DFT results

compound; space group; case; method; remark; result; experimental value
ZnH8C6O4; P-1; -; r²SCAN+rVV10; -; net magnetic moment μ 0.00 Bohr magnetons per atom; -
RbNaPtCl6; P312; -; r²SCAN+rVV10 shifted to the HSE06 gap; -; "refractive index in the long-wavelength limit 1.78; electronic dielectric constant 3.17; refractive index at 589 nm 1.84; static electronic birefringence 0.005; birefringence Δn at 589 nm 0.008; Abbe no. 18"; -
Ga2GeO5; Cmcm; -; r²SCAN; -; "hull distance 56 meV/atom; cohesive energy of the solid 4.90 eV/atom; density 5.67 g/cm^3"; Ga2GeO5 (Pnnm): density 4.98 g/cm³
NaCl-type molybdenum mononitride; -; -; RPA@r²SCAN; -; formation energy -0.05 eV/atom; MoN (phase not stated): formation enthalpy -70 kJ/mol
Ga4V2O9; P-3c1; -; r²SCAN+U; -; "principal component of the electric field gradient at the vanadium site 9.05 ×10²¹ V/m²; quadrupole asymmetry parameter for vanadium 0.01; magnitude of the V quadrupole coupling constant 11.4 MHz; highest-frequency V NQR line 2.44 MHz"; -
Li2SiSe2S; Cc; -; PBEsol; -; "orientationally averaged electronic relative permittivity εr,∞ 5.005; direction-averaged n(0) 2.237"; -
CsTmZnTe3; Cmcm; -; HSE06; -; "electronic dielectric constant 5.90; refr. index 2.43; optical anisotropy Δn 0.384; R (below Eg) 0.174; electronic dipole polarizability 31.0 Å³ per formula unit"; -
Cs2LiTi3F12; R-3m; -; r²SCAN+U; -; "m*_DOS (electrons) 11 m_0; 300 K effective density of conduction-band states NC 9.7e+20 cm⁻³; gap to the next-higher conduction band in the same spin channel 0.00 eV; spin splitting between the conduction band edges 0.65 eV; hole effective mass mh* 9.5 m_0; mdh* 7.6 m_0"; -
Cs3Na6SbAs2O12; I222; sheared by +3% between the [010] and [001] axes; PET-OMAD-S (machine-learned potential); -; "total energy per atom referenced to zero strain 0.729 meV/atom; stress in shear 0.459 GPa"; -
MgTi2O2(PO4)2; Fdd2; -; r²SCAN; -; "principal component of the electric field gradient at the magnesium site -1.51 ×10²¹ V/m²; quadrupole asymmetry parameter for magnesium 0.51; magnitude of the Mg quadrupole coupling constant 7.26 MHz; highest-frequency Mg NQR line 2.08 MHz; principal component of the electric field gradient at the titanium site -9.69 ×10²¹ V/m²; quadrupole asymmetry parameter for titanium 0.39"; -
La6WO12; R-3; Nb on W's site; r²SCAN with HSE06 band edges; -; "number of unpaired spins in charge state +1 0.00; number of unpaired spins in charge state 0 1; number of unpaired spins in charge state -1 0.00"; -
CuInSn; F-43m; -; r²SCAN; -; "volume-normalised absorption cross-section of a small spherical particle in water over 400–700 nm 8.5 μm²/μm³; volume-normalised absorption cross-section of a small spherical particle in water over 700–1350 nm 3.5 μm²/μm³"; -
La2Mg4IrPt; Amm2; -; r²SCAN; -; "elastic stiffness C44 21.7 GPa; elastic stiffness C55 34.2 GPa; elastic stiffness C66 53.2 GPa"; -
Na3Eu(CO3)3; Ama2; -; HSE06; -; computed energy band gap 2.78 eV; -
15R-barium manganese trioxide; R-3m; -; r²SCAN+U; -; electron band mass 5.60 m_0; -
Pd12InSb3; P4/mmm; -; r²SCAN; -; "distance between the nearest palladium and antimony atoms 2.78 Å; nearest-neighbour spacing d(Pd–Pd) 2.81 Å; distance between the nearest palladium and indium atoms 2.84 Å"; -
SrLaAuSeS2; Cmcm; -; r²SCAN+rVV10; -; "hull distance 104 meV/atom; cohesive energy of the solid 4.93 eV/atom; density 6.14 g/cm^3; heat of formation with spin-orbit effects included -1.792 eV/atom"; -
VNiAs; Pnma; under uniaxial strain of +3% in the [100] direction; HSE06; -; volume 12.9 Å^3/atom; -
BaLaCuTe2Se; Cmcm; -; HSE06 + spin-orbit coupling; -; "ratio of a-axis electrical conductivity to relaxation time at 600 K without doping 4e-05 ×10¹⁸ per Ω m s; ratio of a-axis electrical conductivity to relaxation time at 900 K without doping 0.0040 ×10¹⁸ per Ω m s; undoped electrical conductivity over relaxation time along the b axis at 600 K 2.5e-05 ×10¹⁸ per Ω m s; undoped electrical conductivity over relaxation time along the b axis at 900 K 0.0025 ×10¹⁸ per Ω m s; intrinsic electrical conductivity in the c direction divided by the relaxation time at 600 K 1.4e-05 ×10¹⁸ per Ω m s; intrinsic electrical conductivity in the c direction divided by the relaxation time at 900 K 0.0014 ×10¹⁸ per Ω m s"; -
Ba2LiO2Br; R-3m; cell parameters taken from Sr2LiO2Br; r²SCAN+D4; -; total (electronic + ionic) dielectric constant 8.3; -
junction between LaxBi1−xScO3 (x = 0.5) and KxAg1−xTaO3 (x = 0.5), strained to K0.5Ag0.5TaO3 (001); -; -; a dielectric-dependent hybrid + spin-orbit coupling; this method failed a lab check: barrier for electrons; band offset CBM(K0.5Ag0.5TaO3) − CBM(La0.5Bi0.5ScO3) -0.860 eV; -
Rh2CuSn; P4/mmm; -; PET-OMat-S (machine-learned potential); -; formation energy -0.25 eV/atom; -
Zn5Ge; Cmmm; -; r²SCAN; -; "volume-normalised absorption cross-section of a small spherical particle in water over 400–700 nm 4.6 μm²/μm³; volume-normalised absorption cross-section of a small spherical particle in water over 700–1350 nm 1.2 μm²/μm³"; -
ZnGaAlTe4; I-4; -; r²SCAN and r²SCAN+rVV10; -; "refractive index n⊥ for polarisation normal to c 2.871; refractive index for polarisation parallel to the c-axis 2.887"; -